Compound; Symmetry; System; Method; Remark; Result
barium yttrium molybdenum oxide (Ba2YMoO6); Fm-3m; tin-on-molybdenum substitution, 1 in 4; vdW-DF2; -; D(E) averaged from about 0.4 eV below to about 0.4 eV above EF 0.312 states/eV per atom
inverse perovskite Tm3InN; -; -; DFT (r2SCAN); 4f moments left out; total magnetic moment per atom 0.00 μB per atom